Calculated properties

With PBEsol, we obtain for Au1 Pd4 Zn5 (space group P4/mmm) a formation energy of -0.50 eV per atom. Calculations on SrCrIrP2 (space group I-4m2) with r²SCAN yield a formation energy of -0.92 eV per atom. With r²SCAN, we obtain for Ga3 Sc3 Zn1 (space group C2/m) a formation energy of -0.63 eV per atom. With r²SCAN, we obtain for Ge2 Te3 Tl2 (space group R-3m) a formation energy of -0.13 eV per atom.